First-principles data

| crystal | symmetry | functional | result |
|---|---|---|---|
| W2Pt5Ge3Si5 | R3m | GGA-PBEsol | volume of the conventional unit cell (hexagonal axes) 688.5 Å³; number of atoms in the cell 45; volume per atom 15.30 Å³ |
| CoMg | P-6m2 | optB86b-vdW | volume of the conventional unit cell 28.12 Å³; number of formula units Z 1; volume per atom 14.06 Å³ |
| B2 ScRh | Pm-3m | PET-OMATPES (a learned potential that was trained on r²SCAN), at its own relaxed structure and not DFT's | volume of the conventional unit cell (2 atoms) 33.26 Å³ |
| Cd2SeS | Pmc21 | r²SCAN+rVV10 | volume of the conventional unit cell 213.4 Å³; number of formula units Z 2; volume per atom 26.68 Å³ |